{"compound": "ScGa7N8", "space_group": "Cm, #8", "system": "vanadium-for-scandium substitution", "method": "r2SCAN with HSE06 band edges", "remark": "further charges may be stable", "E(2+/+) - E_VBM [eV]": 1.70, "E_CBM - E(2+/+) [eV]": 1.68, "E(+/0) - E_VBM [eV]": 2.33, "E_CBM - E(+/0) [eV]": 1.05}
{"compound": "FeNi2Cu", "space_group": "P4/mmm, #123", "method": "r2SCAN meta-GGA", "mass per unit volume [g/cc]": 8.83, "energy relative to the most stable decomposition products [meV/atom]": 74, "cohesive energy [eV/atom]": 4.48, "density of states at the Fermi level [per eV per atom]": 0.58}